First-principles data

We ran r2SCAN on AgZn2WO6 [P21/c] and found that its average volume of silver atoms by Bader partitioning is 14.9 Å3, its average volume of zinc atoms by Bader partitioning is 9.6 Å3, its average volume of tungsten atoms by Bader partitioning is 8.6 Å3 and its average volume of oxygen atoms by Bader partitioning is 11.8 Å3. When a H interstitial in Mg₂Ti₃O₈ [P6₃mc] is calculated with r2SCAN with HSE06 band edges (remark: further charges may be stable), the transition level ε(0/+1) measured from the VBM is 3.71 eV and the transition level ε(0/+1) measured down from the CBM is 0.68 eV. When Ba₂Cu₂HfSe₃S₂ [C2/m] is calculated with r2SCAN, the electron effective mass m* is 0.42 m_e. When the (110) surface of SnPtO4 [I41md] (9.3 Å film) is calculated with PBEsol, the surface IP is 6.6 eV. We ran r2SCAN+rVV10 on Mg₃Ge₂O₅(OH)₄ [P31m] and found that its absolute value of eQV_zz/h at the germanium nucleus is 28.8 MHz and its Ge NQR frequency ν_NQR (highest line) is 4.81 MHz. We ran r2SCAN+rVV10 on C₈H₅NO₆ [C2/c] and found that its Pugh's ductility index (B/G) is 2.04, its longitudinal wave speed cL is 4.13 km s⁻¹, its sound velocity vT (shear mode) is 2.25 km s⁻¹, its mean acoustic wave velocity is 2.51 km s⁻¹, its Debye temperature (ΘD) is 342 K and its minimum lattice contribution to the thermal conductivity is 1.0 W/m·K. We ran r2SCAN on Zr₂AuB₂ [Cmmm] and found that its volume is 14 Å^3/atom. We ran PBEsol on Cu₂MgSiS₄ [Pmn2₁] and found that its formation energy from the elements is -0.7 eV atom⁻¹. We ran HSE06 on Hf₃Pd₃Sb₄ [I-43d] and found that its calculated minimum direct band gap is 1.26 eV, its calculated SOC-corrected band gap is 0.95 eV and its calculated direct gap Eg,dir with spin-orbit coupling included is 1.15 eV. When Pd₉SnBi₂ [P4/mmm] is calculated with r2SCAN, the width of the hyperbolic region is 0.00 eV and the average interband ε₂ between 800 and 2500 nm is 31. When Rh8AuB5 [C2/m] is calculated with r2SCAN, the average volume of rhodium atoms by Bader partitioning is 14.5 Å3, the average volume of gold atoms by Bader partitioning is 19.3 Å3 and the average volume of boron atoms by Bader partitioning is 6.2 Å3. When Y₄NiRh [C2/c] is calculated with r2SCAN, the magnetic moment per atom is 0.0 μB per atom. We ran PBEsol on NiCu₂Al [P4/mmm] and found that its lowest zone-center optical phonon frequency (negative if imaginary) is 177.0 cm^-1, its phonon-limited basal-plane resistivity at 300 K is 6.098 uOhm cm, its c-axis electron-phonon resistivity at 300 K is 8.964 uOhm cm, its EPC constant λ is 0.222 and its electronic MFP λe (T = 300 K) is 12.91 nm. When KCaCdBr₅ [C2/c] is calculated with r2SCAN+rVV10, the volume is 35 Å^3/atom. When C10H5Cl2NO2 [P-1] is calculated with r2SCAN+rVV10, the electron occupation of the 2p subshell per nitrogen atom is 3.5, the nitrogen 2p band centre (filled states only, valence band top at zero) is -4.17 eV, the electron occupation of the 3p subshell per chlorine atom is 5.0 and the chlorine 3p band centre (filled states only, valence band top at zero) is -3.00 eV. We ran r2SCAN+rVV10 on Rb₂Ac₂ZrS₆ [C2/m] and found that its E(VB) − E(VB−1) is 0.01 eV. When Sr₆BeTh₆F₃₀ [R-3] is calculated with r2SCAN+rVV10, the volume is 15 Å^3/atom. When a H interstitial in MgSiP₂ [Pna2₁] (in the growth limit that most favours this defect) is calculated with r2SCAN with HSE06 band edges, the charge-state +1 formation energy (EF at the VB maximum) is 0.20 eV, the charge-state 0 formation energy (EF at the VB maximum) is 2.59 eV and the charge-state -1 formation energy (EF at the VB maximum) is 3.39 eV. We ran r2SCAN on Hf₂MnB₂ [P4/mbm] and found that its real part of the relative permittivity at 633 nm is 13 and its imaginary part of the dielectric constant at a wavelength of 633 nm is 19. We ran r2SCAN on MgBe2N2 [P-3m1] (at 300 K) and found that its intragrain lattice thermal conductivity along a for a grain size of 100 nm is 31 W/m·K, its b-axis κph within one 100 nm crystallite is 31 W/m·K and its phonon thermal conductivity in the c direction inside one 100 nm grain is 17 W/m·K. We ran HSE06+D3 on ZnAl₂Te₄ [Pnma] and found that its formation energy from the elements is -0.5 eV atom⁻¹. We ran r2SCAN on Na₃In₃GeO₈ [R-3m] and found that its average QTAIM charge of Na is 0.87 e, its average QTAIM charge of In is 1.90 e, its average QTAIM charge of Ge is 2.43 e and its average QTAIM charge of O is -1.34 e. When the Sb(0001)/1L PtTe₂ contact is calculated with r2SCAN+rVV10, the work of separation without relaxation is 0.310 J m-2, the equilibrium interlayer distance deq is 3.18 Å, the work function Φ of the contact is 4.356 eV and the change in vacuum level upon adsorption of the 2D material is -0.050 eV. When La₂PtAgZn [P2₁/m] is calculated with r2SCAN, the bare conduction-electron plasma energy Ep is 2.71 eV, the minimum unscreened ħω_p over polarizations is 2.13 eV, the lowest plasmon energy is 11.71 eV, the localised surface plasmon Q factor (−ε1/ε2) for 633 nm light is 0.40, the solar absorptivity of the opaque material is 40 % and the light transmittance τv of a 10 nm layer is 35 %. When Rh₂ZnGa [P4/mmm] is calculated with r2SCAN, the average QTAIM charge of Rh is -0.57 e, the average QTAIM charge of Zn is 0.51 e and the average QTAIM charge of Ga is 0.64 e. We ran r2SCAN on a B2 CoAl(110) slab (top layer CoAl, then CoAl) and found that its azimuthally averaged tensile surface stress is 2.0 N/m. When Rb₄FeS₄ [P4₂/nmc] is calculated with r2SCAN+rVV10, the volume magnetization μ0M is 0.17 T. When Sn₂PSe [R-3m] is calculated with r2SCAN, the N_5s(EF) of Sn in states/(eV·Sn atom) is 0.23, the N_5p(EF) of Sn in states/(eV·Sn atom) is 0.21, the N_3p(EF) of P in states/(eV·P atom) is 0.43 and the N_4p(EF) of Se in states/(eV·Se atom) is 0.41. When LiCuPaTe₃ [Cmcm] is calculated with r2SCAN+rVV10, the average QTAIM charge of Li is 0.90 e, the average QTAIM charge of Cu is 0.03 e, the average QTAIM charge of Pa is 1.78 e and the average QTAIM charge of Te is -0.90 e. When a substitutional B impurity at the Si site in Mg₂SiO₄ [P-3m1] (site fraction 1/6) is calculated with PBEsol, the net spin magnetisation per cell is 1 μB and the largest local spin magnetic moment μ_spin is 0.226 μB. We ran r2SCAN+rVV10 on Zn₂Sn₂SbAs₃ [C2] and found that its formation energy from the elements is -0.2 eV atom⁻¹. We ran r2SCAN+U on Ca₃Cu₂O₄F₂ [I4/mmm] and found that its absolute value of eQV_zz/h at the oxygen nucleus is 5.98 MHz, its O NQR frequency ν_NQR (highest line) is 1.75 MHz, its zz component of the F electric-field-gradient tensor in its principal axis system is -0.46 ×10²¹ V/m² and its EFG asymmetry parameter η at the F site is 0.00.